Calculated properties

At the hybrid DFT (HSE06) level, tetragonal CaAg2Ge2 (calcium silver germanide) (space group I4/mmm, no. 139) ((001)-plane biaxial strain: +4.5%) shows a near-Fermi-level density of states (DOS, window half-width ≈ 0.2 eV) of 0.271 states/eV per atom.